RbK2HgF5 [C2/c] | r2SCAN+rVV10 | conventional cell volume (Z = 4) 635.0 Å³ | volume per atom 17.64 Å³
CoIn [P6/mmm] | DFT-PBEsol | conventional cell volume (6 atoms) 100.6 Å³ | volume per atom 16.77 Å³
GeTi2O6 [C222] | DFT-PBEsol | conventional cell volume (Z = 2) 341.3 Å³ | volume per atom 18.96 Å³
FeAsTe [P21/c] | DFT-r2SCAN | conventional cell volume (Z = 4) 215.1 Å³
Mg₃W₂Mo₂N₈H₂ [P3̄m1] | r2SCAN+rVV10 | conventional cell volume 155.2 Å³ | number of atoms in the cell 17
Co₂Al₂PbSi [Imma] | rev-vdW-DF2 | conventional cell volume 374.2 Å³ | number of atoms in the cell 24
Hf₂ZrTiO₈ [I4̄2m] | DFT-HSE06 | conventional cell volume (24 atoms) 261.7 Å³
cadmium oxide [I4/m] | mBEEF | conventional cell volume 317.5 Å³ | number of formula units Z 8
defect chalcopyrite magnesium gallium selenide | HSE06+D3 | conventional cell volume 339.2 Å³ | number of atoms in the cell 14
Ge₅Si₁₁ [Pm] | DFT-r2SCAN | conventional cell volume 333.7 Å³ | number of formula units Z 1
MnGa2S4 [I-4] | DFT-r2SCAN | conventional cell volume 306.2 Å³ | number of formula units Z 2
ReRh₂ [Immm] | DFT-HSE06 | conventional cell volume (6 atoms) 82.18 Å³
NbIr3 [Pm-3m] | DFT-PBEsol | conventional cell volume (Z = 1) 58.48 Å³
Pt5NiP [P4/mmm] | SOGGA11 | conventional cell volume (7 atoms) 104.4 Å³
RuNiSi2 [P4/mmm] | DFT-r2SCAN | conventional cell volume 46.78 Å³ | number of formula units Z 1
V3Cr5 [P4/mmm] | DFT-HSE06 | conventional cell volume (Z = 1) 93.72 Å³